DFT results

Compound & Space group & Method & Electron density-of-states effective mass [m0] & Effective density of states in the conduction band at 300 K [cm^-3] & CB1–CB2 separation [eV] & Hole effective mass m$_{h}$* [m0] & Density-of-states mass m$_{d}$* for holes [m0] & Valence band effective density of states N$_{v}$ at 300 K [cm^-3] \\
\hline
PbK$_{2}$GeO$_{4}$ & Pmn2$_{1}$ & r²SCAN & 1.2 & 3.3e+19 & 0.00 & 1.1 & 5.1 & 2.9e+20 \\
CsZn2ScBr8 & R-3 & r2SCAN+rVV10 & 9.1 & 6.9e+20 & 0.01 & 5.0 & 8.4 & 6.1e+20 \\